Calculated properties

Sr2ScPt4Ge3 (P-4m2); DFT-r2SCAN; cell volume per atom 20 Å3/atom
GaOCl (gallium oxide chloride) (Pmmn); rVV10; cell volume per atom 16 Å3/atom
SrSi(BO3)2 (R-3); DFT-r2SCAN; cell volume per atom 10 Å3/atom
intermetallic Ga₂Al₃Bi₅ (I4̄m2); DFT-PBEsol; cell volume per atom 32 Å3/atom